Q: What does GGA-PBEsol give for Cs4Au3F13 in C2?
A: The conventional cell volume (Z = 2) is 834.0 Å³ and the volume per atom is 20.85 Å³.